r2SCAN run on CsLi4CrTe4 (Imma) finished: conventional cell volume = 1202 Å³, number of atoms in the cell = 40
MACE-MPA-0 (machine-learned potential) run on Gd3SnS (Pm-3m) finished: cell volume V = 142.9 Å³, number of formula units Z = 1
r2SCAN run on Sc3Ni2Ag3 (P-62m) finished: cell volume (Z = 1) = 138.6 Å³
r2SCAN run on Li4Zr5N7 (P-3m1) finished: unit cell volume = 173.3 Å³, number of atoms in the cell = 16
r2SCAN run on Ba2Pd4Sb3P (P-4m2) finished: volume of the conventional unit cell = 234.2 Å³, number of atoms in the cell = 10
PBE run on wurtzite CdS (P63mc) finished: unit cell volume = 104.7 Å³, number of formula units Z = 2
LDA run on ordered InAs0.25Sb0.75 (I-42m) finished: volume of the unit cell (16 atoms) = 514.0 Å³, volume per atom = 32.12 Å³
PBE run on InGa3As2Sb2 (Pm) finished: cell volume V = 227.9 Å³, number of formula units Z = 1